Simulation summary

compound, space group, method, result
2H-ZnSe, -, PBEsol, volume of the unit cell 91.98 Å³; number of atoms in the cell 4; volume per atom 23.00 Å³
Al1 In2 N3, No. 186, r2SCAN, volume of the unit cell 165.8 Å³; number of formula units Z 2
C1 Ga2 V6, No. 123, PBEsol, volume of the unit cell (9 atoms) 112.1 Å³
Cd2 Hg1 S1 Te2, No. 36, r2SCAN+rVV10, volume of the unit cell (24 atoms) 749.5 Å³
B4 Co1 Fe1 Ni2, No. 6, PET-OMat-S (machine-learned potential), volume of the unit cell (Z = 1) 63.24 Å³
C1 Nb1, No. 189, HSE06, volume of the unit cell 71.82 Å³; number of formula units Z 3
Ca1 Eu2 Zn1, No. 123, r2SCAN+rVV10, volume of the unit cell (4 atoms) 133.8 Å³
LuHfBO5, C2/c, r2SCAN, volume of the unit cell (Z = 4) 353.6 Å³
Ag1 C3 N3 Rb2 S3, No. 14, r2SCAN, volume of the unit cell 1107 Å³; number of formula units Z 4
C5 Hf2 Mo2 Nb2, No. 8, r2SCAN, volume of the unit cell (22 atoms) 269.9 Å³
B2 TiNi, -, MACE-MPA-0 (machine-learned potential), volume of the unit cell 27.45 Å³; number of formula units Z 1; volume per atom 13.73 Å³
Cs2SrPu2O7, Aem2, r2SCAN+U, volume of the unit cell 881.3 Å³; number of atoms in the cell 48; volume per atom 18.36 Å³